DFT results

With HSEsol, we obtain for YRu2P2 in I4/mmm a lowest zone-centre optic mode frequency (negative when imaginary) of 101.5 cm^-1.

With PBEsol, we obtain for orthorhombic perovskite TiBaO3 (shear strain of +1.5% between the [001] and [010] directions) a lowest zone-centre optic mode frequency (negative when imaginary) of -70.58 cm^-1, an average electronic part of the relative permittivity of 6.060 and a directionally averaged long-wavelength refractive index of 2.462. Measurements on unstrained TiBaO3 (P4mm) find an electronic permittivity of 5.76 (approximate, square of visible refractive index 2.4). Measurements on unstrained TiBaO3 (orthorhombic, Amm2) find a refractive index of 2.395 (at 589 nm, least principal value).